First-principles data

[r2SCAN+rVV10] C12H8F2N2O2 [P-1, no. 2]: mean Bader charge (C) = 0.40 e, mean Bader charge (H) = 0.21 e, mean Bader charge (O) = -1.24 e, mean Bader charge (N) = -1.32 e, mean Bader charge (F) = -0.68 e
[SG4] Hg5PbS2Te4 [P3m1, no. 156] (remark: without LO-TO splitting): top optical phonon = 243 cm-1
[r2SCAN+rVV10] film of tetragonal InGaP2(001) [zincblende (100)] on monoclinic lanthanum disilicate (001), fit 2: work of separation = 0.794 J/m², shortest distance across = 1.92 Å, interface dipole = 1.23 eV
[r2SCAN+U shifted to the HSE06 gap] O4PaU [I4_1/amd, no. 141]: refractive index at long wavelengths = 4.12, electronic permittivity = 17.0, refractive index at 589 nm = 0.62, birefringence at long wavelengths = 0.609, birefringence at 589 nm = 0.983, onset of direct absorption at 1 per μm = 0.61 eV
[r2SCAN with HSE06 band edges] ZnSO4 [Pnma], C on O's site, site 8d at 0.12 0.07 0.33 (remark: further charges may be stable; By its imaginary polar vibration the perfect crystal would distort at 0 K, and these numbers are for the undistorted form): unpaired electrons (charge +2) = 0.00, unpaired electrons (charge +1) = 1, unpaired electrons (charge 0) = 0.00, unpaired electrons (charge -2) = 0.00
[DFT-r2SCAN] Fe3MgMn3P4 [P-6m2, no. 187]: elastic constant (C11) = 315 GPa, elastic constant (C12) = 124 GPa, elastic constant (C13) = 113 GPa, elastic constant (C33) = 244 GPa, elastic constant (C44) = 99.1 GPa
[r2SCAN+D4] Al5Bi2P3 [R3m, no. 160]: volume = 24.4 Å³/atom
[DFT-r2SCAN] GeNbPt2 [Pmma, no. 51]: interband ε2 (0.5 eV) = 55, interband ε2 (0.75 eV) = 51, interband ε2 (1 eV) = 45, interband ε2 (1.25 eV) = 36, interband ε2 (1.5 eV) = 29, interband ε2 (2 eV) = 25
[r2SCAN + spin-orbit coupling] Hf3ZrO8 [P1], holes: highest power factor over relaxation time (300 K) = 14 ×10¹⁰ W/(m K² s), highest power factor over relaxation time (600 K) = 34 ×10¹⁰ W/(m K² s), highest power factor over relaxation time (900 K) = 46 ×10¹⁰ W/(m K² s)
[r2SCAN+rVV10] C10H10BaO8S2 [C2/c]: electron mass (along b) = 1.3 m_e, electron mass (at 2° from c) = 48 m_e
[rev-vdW-DF2] S6SnV2 [C2/m, no. 12], collinear AFM, moments changing sign from one (010) plane to the next: largest spin moment on one atom = 0.000 μB, energy relative to the ferromagnetic start = 4.99 meV per V atom
[optPBE-vdW] Al2Mn [P4/mmm, no. 123]: elastic constant C12 = 3.03 GPa, elastic constant C13 = 40.95 GPa, elastic constant C33 = 287.1 GPa, elastic constant C44 = 68.35 GPa, largest spin moment on one atom = 1.487 μB, Poisson's ratio (Hill average) = 0.209